DFT results

Calculations on KC2N3 (P21/c) with DFT (r2SCAN) yield a bulk modulus B of 21 GPa.